r2SCAN meta-GGA run on LaNi2GeAs (space group P4/nmm) finished: resistivity ρ at 300 K = 25.0 μΩ·cm
r2SCAN meta-GGA run on HgIr2S5 (space group C2/m), elements: metals finished: minimum swap energy ΔE_swap over pairs of unlike atoms = 2.36 eV
r2SCAN meta-GGA run on LiCu24Al7 (space group Imm2) finished: heat of formation = -0.18 eV/atom
SOGGA run on Ga4CN2O (space group I-42m) finished: average volume per atom = 11.7 Å³/atom
r2SCAN meta-GGA run on Nb7B6C3 (space group Cmmm), (021) surface plane, Nb-terminated, with B beneath finished: E_vac − EF = 4.30 eV
r²SCAN+rVV10 with HSE06 band edges run on NbOF3 (space group Cmcm), interstitial O, in the growth that favours it most finished: formation energy (EF = Eg/2) = 2.78 eV
r2SCAN meta-GGA run on Y3Ir5B2 (space group P4/mbm) finished: interband imaginary permittivity ε″ at 3 eV = 12, interband imaginary permittivity ε″ at 5 eV = 9.4
DFT (PBEsol) run on Na2SrBe2F8 (space group R-3m) finished: me* = 0.56 m₀
HSE06 + spin-orbit coupling run on K2Na4Be2O5 (space group P4_2/mnm), hole-type charge carriers (remark: The holes are so heavy that they may hop rather than move in bands, which the calculation assumes) finished: max. power factor/τ (T = 300 K) = 14 ×10¹⁰ W/(m K² s), max. power factor/τ (T = 600 K) = 13 ×10¹⁰ W/(m K² s), max. power factor/τ (T = 900 K) = 11 ×10¹⁰ W/(m K² s)
AM05 run on NiPd3InBi (space group P3m1) (remark: doubtful: it includes the strain energy of another functional's geometry) finished: heat of formation = -0.20 eV/atom
r²SCAN+rVV10 run on Hg5TeSe4 (space group P3m1) finished: net magnetic moment μ = 0.00 μ_B/atom
r²SCAN+rVV10 run on rhombohedral PdCoO2(01-12)/cubic BP(111)B (remark: this method failed a lab check: work of separation) finished: W_sep = 2.56 J/m2